DFT results

Compound & Space group & System & Functional & Result \\
\hline
AgInTeSe & No. 24 & electrons in the conduction band & HSE06 + spin-orbit coupling & Seebeck coefficient S at T = 600 K and doping concentration 1e+18 cm⁻³ -285 uV/K; Seebeck coefficient S at T = 600 K and doping concentration 1e+19 cm⁻³ -121 uV/K \\
C$_{14}$H$_{12}$F$_2$N$_4$O$_4$ & No. 9 & - & r2SCAN+rVV10 shifted to the HSE06 gap & optical absorption edge at 1 μm⁻¹ (direct transitions only) 4.47 eV; computed absorption onset relative to the band gap 0.00 eV; optical absorption edge at 10 μm⁻¹ (direct transitions only) 4.65 eV; direct-transition absorption coefficient α(589 nm) 0.00 per μm; ideal solar cell efficiency for a 0.5 μm thick absorber with direct absorption only 0.0 % \\